Calculated properties

Q: What does r2SCAN+rVV10 give for CaAu₂Bi₂ [P2₁/m]?
A: The interband ε2 (0.5 eV) is 38, the interband ε2 (0.75 eV) is 39, the interband ε2 (1 eV) is 37, the interband ε2 (1.25 eV) is 39, the interband ε2 (1.5 eV) is 31 and the interband ε2 (2 eV) is 22.

Task: estimate the DFT (PBEsol) result for Li₂ZrP₂ [P3̄m1].
Answer: lowest optical phonon at the zone centre (negative if imaginary) 181.6 cm⁻¹